First-principles data

| Compound | Space group | Case | Functional | Surface energy per unit area [J/m2] |
|---|---|---|---|---|
| AlC2Zr3 MAX phase | P63/mmc, #194 | (20-21) surface | r2SCAN meta-GGA | 1.99 |